Calculated properties

In3PdSr2 [P63/mmc, No. 194] was studied in r2SCAN, where its strontium 4d density of states at the Fermi energy per eV per strontium atom equals 0.39, its palladium 4d density of states at the Fermi energy per eV per palladium atom equals 0.22, its indium 5s density of states at the Fermi energy per eV per indium atom equals 0.059 and its indium 5p density of states at the Fermi energy per eV per indium atom equals 0.42. Within r2SCAN, Au2PdTi2 [C2/m, No. 12] is found to have a titanium 3d density of states at the Fermi energy per eV per titanium atom of 0.89, a palladium 4d density of states at the Fermi energy per eV per palladium atom of 0.12 and a gold 5d density of states at the Fermi energy per eV per gold atom of 0.061. Within r2SCAN, Ga2Cu5Ba [Immm, No. 71] is found to have a barium 5d density of states at the Fermi energy per eV per barium atom of 0.66, a copper 3d density of states at the Fermi energy per eV per copper atom of 0.11, a gallium 4s density of states at the Fermi energy per eV per gallium atom of 0.071 and a gallium 4p density of states at the Fermi energy per eV per gallium atom of 0.73. SnNi4Sc [F-43m, No. 216] was studied in r2SCAN, where its scandium 3d density of states at the Fermi energy per eV per scandium atom equals 0.33, its nickel 3d density of states at the Fermi energy per eV per nickel atom equals 0.66, its tin 5s density of states at the Fermi energy per eV per tin atom equals 0.041 and its tin 5p density of states at the Fermi energy per eV per tin atom equals 0.54. V2Te3Se [C2/m] was studied in r²SCAN+rVV10, where its vanadium 3d density of states at the Fermi energy per eV per vanadium atom equals 0.89, its tellurium 5s density of states at the Fermi energy per eV per tellurium atom equals 0.008, its tellurium 5p density of states at the Fermi energy per eV per tellurium atom equals 0.28 and its selenium 4p density of states at the Fermi energy per eV per selenium atom equals 0.15. CrS2 (chromium disulfide) [Fd-3m, No. 227] was studied in r2SCAN, where its chromium 3d density of states at the Fermi energy per eV per chromium atom equals 1.01 and its sulfur 3p density of states at the Fermi energy per eV per sulfur atom equals 0.67. Within r2SCAN, ZrRu4Ga3 [R-3m] is found to have a zirconium 4d density of states at the Fermi energy per eV per zirconium atom of 0.13, a ruthenium 4d density of states at the Fermi energy per eV per ruthenium atom of 1.17, a gallium 4s density of states at the Fermi energy per eV per gallium atom of 0.025 and a gallium 4p density of states at the Fermi energy per eV per gallium atom of 0.16. NiRh2Al3 [P4/mmm] was studied in r2SCAN, where its nickel 3d density of states at the Fermi energy per eV per nickel atom equals 0.74, its rhodium 4d density of states at the Fermi energy per eV per rhodium atom equals 0.49 and its aluminum 3p density of states at the Fermi energy per eV per aluminum atom equals 0.21.